Task: estimate the revPBE result for HfCrC (hafnium chromium carbide) (#156).
Answer: cell volume V 40.04 Å³ and number of formula units Z 1